Computed values

Formula  Symmetry  Theory  Result
tetragonal KCu6P2  P4/mmm  DFT (r2SCAN)  bulk elastic modulus 49 GPa
hexagonal TaMnB4  P6/mmm  DFT (r2SCAN)  NN B–B separation 1.75 Å; d_NN(Mn–B) 2.33 Å; d_NN(Ta–B) 2.43 Å